Computed values

r2SCAN run on La3FeGaS7 [P63], (10-10) surface, ending in half a plane of Fe over 2 S finished: surface energy = 0.65 J/m2